Calculated properties

We ran DFT-PBEsol on TaN (space group P-62m) and found that its volume of the unit cell (6 atoms) is 67.43 Å³. We ran hybrid DFT (HSE06) on Co2Ag2Ru3 (space group Cm) (remark: doubtful: it relaxed to a cell whose proportions differ from the given one's by over 8%) and found that its volume of the unit cell (Z = 2) is 205.0 Å³ and its volume per atom is 14.64 Å³. When Te2As2Se (space group R-3m) is calculated with r²SCAN+D3(BJ), the volume of the unit cell (hexagonal axes) is 396.4 Å³, the number of atoms in the cell is 15 and the volume per atom is 26.43 Å³. We ran optB86b-vdW on NaCu3Hf2O6 (space group C2/m) and found that its volume of the unit cell (Z = 2) is 327.4 Å³ and its volume per atom is 13.64 Å³.